Computed values

| Formula | Space group | Case | Theory | Volume per atom [Å3/atom] |
|---|---|---|---|---|
| Zr$_{4}$Cr$_{3}$C$_{2}$N$_{5}$ | R3m | - | SevenNet-0 (machine-learned potential) | 10.8 |
| B$_{4}$PAs$_{2}$Sb | R3m | (11$\bar{2}$0) biaxial strain, ε = -0.5% | DFT-PBEsol | 14.0 |